Simulation summary

| Formula | experimental value | Theory | Remark | VBO (AlP − Si) [eV] | CBO (AlP − Si) [eV] |
|---|---|---|---|---|---|
| F-43m aluminum phosphide (110)/Fd-3m silicon (110) heterojunction, fit 2 | the interface of AlP with Si: valence band offset = 1.35 eV (Si's edge is the higher) | r2SCAN+rVV10 with HSE06 band edges | this method missed its lab check | -1.09 | 0.06 |